Computed values

formula & symmetry & system & functional & result \\
\hline
AlNb4Te4Se4 & F-43m & - & r²SCAN+rVV10 & net magnetic moment 0.1 μB per atom \\
monoclinic Na$_{2}$HPO$_{3}$ & P2$_{1}$/c, no. 14 & at 300 K & r2SCAN & lattice thermal conductivity 1.8 W/(m K); isotopically pure lattice thermal conductivity 1.8 W/(m K); lattice thermal conductivity in 100 nm grains 1.6 W/(m K); lattice thermal diffusivity 0.80 mm²/s; isochoric heat capacity 2.30 MJ/(m³ K) \\